{"compound": "La2ScInO6", "space_group": "P21/c", "method": "WC", "remark": "doubtful: it includes the strain energy of another functional's geometry", "energy of formation [eV per atom]": -3.1}
{"compound": "InSc2Y2N5", "space_group": "I4mm", "method": "PBEsol", "energy of formation [eV per atom]": -1.5}
{"compound": "Cs3HTe", "space_group": "Pm-3m", "method": "r2SCAN", "energy of formation [eV per atom]": -0.9}
{"compound": "GaAsO3", "space_group": "P6_322", "method": "r2SCAN+rVV10", "energy of formation [eV per atom]": -1.7}
{"compound": "cubic Laves phase Ni2Pu", "method": "PBE", "energy of formation [eV per atom]": -0.3}
{"compound": "Zn3MnO4", "space_group": "R3m", "method": "r2SCAN+U+rVV10", "energy of formation [eV per atom]": -1.7}
{"compound": "WTeO6", "space_group": "R-3", "method": "HSE06", "energy of formation [eV per atom]": -1.4}
{"compound": "GaY5Ge2", "space_group": "Cmcm", "method": "r2SCAN", "energy of formation [eV per atom]": -0.8}